First-principles data

V3Mn2Rh in P4/mmm
functional: r2SCAN meta-GGA
remark: metallic, and in good metals electrons carry most of the heat
ratio of bulk modulus to shear modulus: 1.42
longitudinal wave speed c_L: 5.45 km s⁻¹
sound velocity v_T (shear mode): 3.28 km s⁻¹
v_m: 3.63 km s⁻¹
Debye temperature: 454 K
κ_min: 1.2 W/(m·K)

KYGeCl6 in P-31c
functional: r2SCAN+rVV10
ratio of bulk modulus to shear modulus: 2.85
longitudinal wave speed c_L: 3.29 km s⁻¹
sound velocity v_T (shear mode): 1.61 km s⁻¹
v_m: 1.81 km s⁻¹
Debye temperature: 174 K
κ_min: 0.38 W/(m·K)